DFT results

When MnAuPd (I4mm) is calculated with LDA (remark: not the ground state), the net magnetic moment is 4.00 μB/formula unit.